{"compound": "Na4Tl4Al6Si6O24BrF", "space_group": "P23", "system": "elements: Na and Tl", "method": "r²SCAN", "energy cost of the most favourable interchange of one sodium atom and one thallium atom [eV]": -0.47}